Computed values

crystal & symmetry & system & functional & DMFT band gap in the paramagnetic phase [eV] & largest persistent on-site moment along one axis in the paramagnetic DMFT solution [μB] & largest single-axis instantaneous local moment from dynamical mean-field theory [μB] \\
\hline
NiPO4 (nickel(III) phosphate) & C2/c & double counting: following, kelvin: 600 & PBEsol+DMFT at 600 K, paramagnetic & 0.3 & 1.0 & 1.33 \\
KNiO$_2$ & No. 12 & double counting: following, kelvin: 600 & PBEsol+DMFT at 600 K, paramagnetic & 0.3 & 1.0 & 1.37 \\
Sr$_5$Mn$_5$O$_{13}$ & No. 83 & double counting: following, kelvin: 600 & PBEsol+DMFT at 600 K, paramagnetic & 1.1 & 3.8 & 3.95 \\